Computed values

Q: What does r2SCAN+rVV10 give for GeS (space group Pmn21)?
A: The magnetization M is 0.0 μ_B/atom.